Computed values

When Zr3TiPd12 (P-3m1) is calculated with HSE06 hybrid DFT, the mean atomic volume is 15.6 Å³/atom. We ran r2SCAN meta-GGA on Y$_{2}$Cu$_{3}$Si (Pmm2) and found that its modulus of rigidity (G) is 36.3 GPa, its Young's modulus of elasticity is 96.0 GPa, its Poisson's ratio ν is 0.32, its density ρ is 5.97 g cm⁻³, its hydrostatic bulk modulus is 84.2 GPa and its universal anisotropic index is 1.1. When tetragonal SrHfO$_{3}$(001) surface (I4/mcm) (SrO-terminated, with HfO$_{2}$ beneath, from the bulk band edges) is calculated with r2SCAN meta-GGA, the E$_{vac}$ − E$_{VBM}$ is 4.43 eV. We ran r²SCANh on ScSbS$_{3}$ (Pnma) and found that its calculated minimum vertical gap between the valence and conduction bands is 2.23 eV, its calculated E$_{g}$^SOC is 1.95 eV, its density ρ is 3.94 g cm⁻³ and its energy relative to competing phases is 51 meV per atom. We ran r²SCAN+rVV10 on C$_{5}$H$_{5}$Br$_{2}$N$_{3}$ (Pbcn) and found that its electron m* (∥ c) is 1.1 mₑ, its electron effective mass along b is 6.0 mₑ and its electron effective mass along a is 11 mₑ. When BaMg(CO$_{3}$)$_{2}$ (R$\bar{3}$) is calculated with r2SCAN meta-GGA, the 5p-projected electron count per Ba site in the occupied bands is 6.0, the centre of gravity of the occupied Ba 5p states with respect to the top of the valence band is -10.83 eV, the 2p-projected electron count per C site in the occupied bands is 1.4, the centre of gravity of the occupied C 2p states with respect to the top of the valence band is -6.16 eV, the 2p-projected electron count per O site in the occupied bands is 4.9 and the centre of gravity of the occupied O 2p states with respect to the top of the valence band is -3.33 eV. We ran r²SCAN with HSE06 band edges on a substitutional aluminum impurity at the magnesium site (Al$_\text{Mg}$) in Mg$_{3}$V$_{2}$O$_{8}$ (R$\bar{3}$m) (remark: further charges may be stable) and found that its (+/0) level relative to the valence band maximum is 4.00 eV and its (+/0) level's depth below the conduction band minimum is 0.98 eV. We ran AM05 on MnRu$_{4}$Pb$_{3}$ (I4/mmm) and found that its total magnetic moment per atom is 0.00 Bohr magnetons per atom. We ran G₀W₀@r²SCAN (with r²SCAN's spin-orbit coupling added) on Ba$_{3}$Ti$_{3}$O$_{6}$(BO$_{3}$)$_{2}$ (P31m) and found that its calculated smallest direct gap from G0W0 with spin-orbit coupling is 5.18 eV and its calculated offset of the smallest direct gap above the band gap in G0W0 with SOC is 0.52 eV. When ReFeCo (P3m1) is calculated with HSE06 hybrid DFT (remark: doubtful), the lowest optical phonon frequency at Γ (imaginary shown as negative) is -67.98 cm-1. We ran HSE06 hybrid DFT on a substitutional manganese impurity at the niobium site (Mn$_\text{Nb}$) in monoclinic fergusonite LuNbO$_{4}$ (12.5% Mn) and found that its calculated largest E$_{g}$ near the Fermi energy is 3.331 eV, its calculated energy of the lowest unoccupied state relative to the highest occupied state is 3.331 eV, its total spin magnetic moment of the cell is 2 μ_B and its maximum atom-resolved spin moment is 1.718 μ_B. We ran r2SCAN meta-GGA on Ti$_{6}$MnTe$_{2}$ (P$\bar{6}$2m) and found that its minimum titanium–manganese bond distance d$_{min}$ is 2.46 Å and its minimum titanium–tellurium bond distance d$_{min}$ is 2.81 Å. We ran Stillinger-Weber (force field) on Cd$_{4}$HgSSe$_{4}$ (Imm2) and found that its modulus of rigidity (Hill average) is 29.95 GPa, its aggregate Young's modulus Y (VRH) is 76.12 GPa, its ν (Hill average) is 0.271, its isotropic aggregate V$_{P}$ is 3.951 km/s, its v$_{t}$ (polycrystal) is 2.215 km/s and its Debye characteristic temperature from elastic data is 244.2 K. We ran HSE06 hybrid DFT on Cs$_{4}$RbF$_{6}$ (R$\bar{3}$c) and found that its largest sphere-integrated F moment magnitude is 0.16 μ_B. We ran r²SCAN+D3(BJ) on a 2D form of At$_{2}$Br (C2) (1 layer) and found that its E$_{vac}$ − E$_{VBM}$ is 6.07 eV. We ran r²SCAN+rVV10 with HSE06 band edges on an Ia$\bar{3}$ Y$_{2}$O$_{3}$(110)/F$\bar{4}$3m ZnTe(110) heterostructure and found that its valence band lineup (Y$_{2}$O$_{3}$ measured from ZnTe) is -1.63 eV and its conduction band lineup (Y$_{2}$O$_{3}$ measured from ZnTe) is 2.02 eV.